First-principles data

Within DFT (r2SCAN), Al<sub>5</sub>Ni<sub>2</sub>Ta (No. 139) is found to have a formation energy relative to the convex hull of 48 meV/atom, a cohesive energy (E<sub>coh</sub>) of 4.90 eV atom⁻¹, a density of states at the Fermi level of 0.29 per eV per atom, an unrenormalized Sommerfeld coefficient γ<sub>0</sub> of 5.44 mJ/(mol K²), a density of 6.55 g/cm3 and a formation energy per atom including spin-orbit coupling of -0.496 eV atom⁻¹.

ZrMn3P2 (C2/m) was studied in DFT (r2SCAN), where its formation energy relative to the convex hull equals 68 meV/atom, its cohesive energy (E<sub>coh</sub>) equals 4.47 eV atom⁻¹, its density of states at the Fermi level equals 0.42 per eV per atom, its unrenormalized Sommerfeld coefficient γ<sub>0</sub> equals 6.00 mJ/(mol K²) and its density equals 6.48 g/cm3.

AgAu<sub>3</sub>Cu<sub>4</sub> (No. 139) was studied in DFT (r2SCAN), where its formation energy relative to the convex hull equals 32 meV/atom, its cohesive energy (E<sub>coh</sub>) equals 3.61 eV atom⁻¹, its density of states at the Fermi level equals 0.28 per eV per atom, its unrenormalized Sommerfeld coefficient γ<sub>0</sub> equals 5.36 mJ/(mol K²), its density equals 13.65 g/cm3 and its formation energy per atom including spin-orbit coupling equals -0.034 eV atom⁻¹.

La3Pt2Si2N3 (I4/mmm) was studied in DFT (r2SCAN), where its formation energy relative to the convex hull equals 42 meV/atom, its cohesive energy (E<sub>coh</sub>) equals 6.08 eV atom⁻¹, its density of states at the Fermi level equals 0.37 per eV per atom, its unrenormalized Sommerfeld coefficient γ<sub>0</sub> equals 8.7 mJ/(mol K²), its density equals 8.74 g/cm3 and its formation energy per atom including spin-orbit coupling equals -1.388 eV atom⁻¹.

Within DFT (r2SCAN), Ag<sub>3</sub>Sr<sub>2</sub> (No. 71) is found to have a formation energy relative to the convex hull of 32 meV/atom, a cohesive energy (E<sub>coh</sub>) of 2.70 eV atom⁻¹, a density of states at the Fermi level of 0.39 per eV per atom, an unrenormalized Sommerfeld coefficient γ<sub>0</sub> of 4.65 mJ/(mol K²) and a density of 6.03 g/cm3.

Ni<sub>9</sub>SiV<sub>2</sub> (No. 123) was studied in DFT (r2SCAN), where its formation energy relative to the convex hull equals 35 meV/atom, its cohesive energy (E<sub>coh</sub>) equals 4.92 eV atom⁻¹, its density of states at the Fermi level equals 0.82 per eV per atom, its unrenormalized Sommerfeld coefficient γ<sub>0</sub> equals 23.3 mJ/(mol K²) and its density equals 8.47 g/cm3.

Ba<sub>3</sub>Pd<sub>2</sub>Sn<sub>2</sub> (No. 57) was studied in DFT (r2SCAN), where its formation energy relative to the convex hull equals 20 meV/atom, its cohesive energy (E<sub>coh</sub>) equals 3.75 eV atom⁻¹, its density of states at the Fermi level equals 0.41 per eV per atom, its unrenormalized Sommerfeld coefficient γ<sub>0</sub> equals 6.79 mJ/(mol K²), its density equals 6.58 g/cm3 and its formation energy per atom including spin-orbit coupling equals -0.772 eV atom⁻¹.

Within DFT (r2SCAN), Bi<sub>3</sub>O<sub>7</sub>Te (No. 20) is found to have a formation energy relative to the convex hull of 136 meV/atom, a cohesive energy (E<sub>coh</sub>) of 3.78 eV atom⁻¹, a density of states at the Fermi level of 0.14 per eV per atom, an unrenormalized Sommerfeld coefficient γ<sub>0</sub> of 3.6 mJ/(mol K²), a density of 8.54 g/cm3 and a formation energy per atom including spin-orbit coupling of -1.009 eV atom⁻¹.